Q: What does BEEF-vdW give for Y5Pb3 (space group P6_3/mcm, no. 193)?
A: The unit cell volume (Z = 2) is 477.8 Å³.

Task: estimate the mBEEF result for KSrIrH6 (space group F-43m, no. 216).
Answer: unit cell volume (Z = 4) 478.1 Å³

Q: What does r2SCAN give for Tb2CF2 (space group P-3m1)?
A: The unit cell volume is 74.60 Å³ and the number of formula units Z is 1.

Q: What does r2SCAN+rVV10 give for MgCuAl (space group Imma, no. 74)?
A: The unit cell volume (Z = 4) is 185.6 Å³.

Task: estimate the PBEsol result for SrCu (space group R-3m, no. 166).
Answer: unit cell volume (hexagonal axes, Z = 6) 357.8 Å³

Q: What does r2SCAN+rVV10 give for Li3SrTa4O12 (space group Im-3)?
A: The unit cell volume (40 atoms) is 443.2 Å³.

Task: estimate the r2SCAN+D3(BJ) result for Hf2NbS5Te (space group Cm, no. 8).
Answer: unit cell volume 409.0 Å³ and number of formula units Z 2

Task: estimate the vdW-DF-C09 result for diindium tritelluride (In2Te3) (space group Imm2, no. 44).
Answer: unit cell volume (10 atoms) 350.4 Å³

Task: estimate the optB88-vdW result for hexagonal BTO (space group P6_3/mmc, no. 194).
Answer: unit cell volume 406.6 Å³ and number of atoms in the cell 30

Q: What does r2SCAN give for Ca2HfNb3Ir4 (space group C222, no. 21)?
A: The unit cell volume (20 atoms) is 418.2 Å³ and the volume per atom is 20.91 Å³.

Q: What does MACE-MPA-0 (machine-learned potential) give for Au2InSn2Sb (space group P-4m2, no. 115)?
A: The unit cell volume is 156.8 Å³ and the number of formula units Z is 1.

Q: What does SevenNet-0+D3(BJ) (machine-learned potential) give for CFN (space group Imm2, no. 44)?
A: The unit cell volume is 92.06 Å³ and the number of atoms in the cell is 6.

Task: estimate the PBEsol result for Sc2NiGa3 (space group P3m1).
Answer: unit cell volume (6 atoms) 99.18 Å³ and volume per atom 16.53 Å³

Task: estimate the LDA result for Chevrel phase LuMo6S8.
Answer: unit cell volume (hexagonal axes) 761.9 Å³, number of atoms in the cell 45 and volume per atom 16.93 Å³

Q: What does SevenNet-l3i5+D3(BJ) (machine-learned potential) give for WMo3S6Te2 (space group Pm, no. 6)?
A: The unit cell volume is 227.9 Å³ and the number of atoms in the cell is 12.

Q: What does PBEsol give for InGaO3 II?
A: The unit cell volume is 115.8 Å³ and the number of formula units Z is 2.